First-principles data

Al5GaInP7 [R3m, no. 160], +2% biaxial strain parallel to (0001) by GFN1-xTB (tight binding) → cell volume per atom 22.9 Å3/atom